compound & space group & case & theory & remark & result \\
\hline
LaCoZr$_2$N$_4$ & Cmcm, #63 & - & r²SCAN & - & DOS at the Fermi level 0.17 per eV per atom \\
Bi$_2$SbSe$_3$ & P$\bar{3}$m1, #164 & - & r²SCAN+D3(BJ)-ATM & - & calculated energy separation between the highest filled and lowest empty states 0.000 eV \\
SrGePN3 & C2 & - & r²SCAN & - & net magnetic moment μ 0.00 μB/atom \\
LaNiRhSbP & P4/nmm, #129 & - & r²SCAN & - & Rh 4d orbital occupancy per atom 8.3; occupied Rh 4d band centre relative to E$_F$ -2.97 eV; Sb 5s orbital occupancy per atom 1.6; occupied Sb 5s band centre relative to E$_F$ -10.07 eV; Sb 5p orbital occupancy per atom 3.4; occupied Sb 5p band centre relative to E$_F$ -4.32 eV \\
CaNi$_2$(PO$_4$)$_2$ & R$\bar{3}$, #148 & - & r²SCAN+U & - & stiffness coefficient c$_{15}$ -1.8 GPa \\
trigonal Ta$_2$C(0001) covered by α-MoGe$_2$(001) & - & - & r²SCAN+rVV10 & - & work per unit area to separate the interface into two free surfaces 4.19 J/m^2; minimum distance across the interface d$_{min}$ 2.46 Å; contact potential difference -0.76 eV \\
RbCdIn6 & P4/mmm & - & r²SCAN & - & rubidium electric field gradient (V$_{zz}$) 0.32 ×10²¹ V/m²; EFG asymmetry parameter η at the Rb site 0.00; modulus of the rubidium nuclear quadrupole coupling e²Qq/h 1.04 MHz; highest-frequency Rb NQR line 0.522 MHz; cadmium electric field gradient (V$_{zz}$) 1.55 ×10²¹ V/m²; EFG asymmetry parameter η at the Cd site 0.00 \\
Bi2OS2 & P4/nmm & - & r²SCAN+rVV10 & - & highest lattice vibrational frequency 513 cm-1; maximum longitudinal phonon frequency at the Gamma point 513 cm-1; phonon band center 181 cm-1; Debye temperature Θ$_D$ based on the mean phonon frequency ⟨ω⟩ 347 K; width of the widest forbidden frequency range between phonon bands 0 cm-1; zero-point vibrational energy 33.7 meV atom⁻¹ \\
CaZn9In2 & R-3m & - & r²SCAN & - & Zn–Zn nearest-neighbor distance 2.57 Å; shortest Zn–In bond length 3.01 Å; shortest Ca–Zn bond length 3.10 Å \\
Sc$_2$GeS & R$\bar{3}$m, #166 & - & r²SCAN & - & mean Bader charge on scandium atoms 1.63 e; mean Bader charge on germanium atoms -1.78 e; mean Bader charge on sulfur atoms -1.48 e \\
SrBi2F8 & C2/m & electrons & HSE06 + spin-orbit coupling & - & peak τ-scaled power factor σS²/τ at room temperature 13 ×10¹⁰ W/(m K² s); peak τ-scaled power factor σS²/τ at 600 K 18 ×10¹⁰ W/(m K² s); peak τ-scaled power factor σS²/τ at 900 K 21 ×10¹⁰ W/(m K² s) \\
Fm-3m LiI(100) on Pm-3m SrZrO3(100), fit 3 & - & - & r²SCAN+rVV10 & - & work per unit area to separate the interface into two free surfaces 0.695 J/m^2; minimum distance across the interface d$_{min}$ 1.78 Å; interface dipole Δ 1.86 eV \\
Ba2MgPuO6 & Fm-3m & - & HSE06 & - & calculated E$_g$ 2.72 eV \\
SrPtF$_5$ & C2/c, #15 & - & r²SCAN & - & Im ε$_{inter}$ at ħω = 3 eV 0.04; Im ε$_{inter}$ at ħω = 5 eV 0.13 \\
PtAuGe3 & C2/m & - & r²SCAN & - & Im ε$_{inter}$ at ħω = 0.5 eV 76; Im ε$_{inter}$ at ħω = 0.75 eV 56; Im ε$_{inter}$ at ħω = 1 eV 49; Im ε$_{inter}$ at ħω = 1.25 eV 39; Im ε$_{inter}$ at ħω = 1.5 eV 27; Im ε$_{inter}$ at ħω = 2 eV 24 \\
La$_5$Rh$_2$O$_{12}$ & C2/m, #12 & - & r²SCAN & - & shortest Rh–O bond length 1.95 Å; shortest La–O bond length 2.43 Å \\
Pd5SnGe & P4/mmm & - & r²SCAN & metallic, and in good metals electrons carry most of the heat & Wiedemann–Franz electronic thermal conductivity at room temperature 60 W/m·K; Pugh ratio (K/G) 2.67; compressional wave velocity 4.81 km/s; S-wave velocity V$_S$ 2.40 km/s; Debye sound velocity v$_D$ 2.69 km/s; Debye temperature (Θ$_D$) 318 K; minimal lattice thermal conductivity (k$_{min}$) 0.84 W/m·K \\
Ce$_2$Ho$_3$Pa$_3$O$_{16}$ & P$\bar{4}$m2, #115 & - & HSE06 & - & mass per unit volume 9.38 g/cm³; E$_{compound}$ − E$_{competing}$ phases 1 meV atom⁻¹ \\
RhTl$_{2}$Cl$_{6}$ & R$\bar{3}$, rhombohedral & - & r²SCAN+rVV10 & - & product of resistivity and electron mean free path along the least favourable axis 48.5 ×10⁻¹⁶ Ω m²; spin polarization of the current -86 % \\
tetragonal Pb$_2$ZrTiO$_6$(100) [perovskite (110)] covered by orthorhombic Co$_2$Si(101) & - & - & r²SCAN+rVV10 & this method failed a lab check: work of separation & work per unit area to separate the interface into two free surfaces 1.87 J/m^2 \\
CaLaGa$_2$ & Amm2, #38 & - & r²SCAN & - & average Bader volume of Ca 16.1 Å³; average Bader volume of La 27.4 Å³; average Bader volume of Ga 32.8 Å³ \\
amorphous Nb49Ta31Zr20 oxide & - & - & r²SCAN & a learned potential made the glass & ε(0) 19.778 \\
Cu2ZnSiSe3S & P1 & - & r²SCAN & - & shear modulus of elasticity 33 GPa; E-modulus 87 GPa \\
LiNiTc$_2$O$_8$ & P$\bar{3}$m1, #164 & - & r²SCAN & - & Curie point T$_c$ 132 K; T$_{ord}$ (mean field) 222 K; Curie-Weiss temperature θ$_{CW}$ 222 K; magnon energy bandwidth 167 meV \\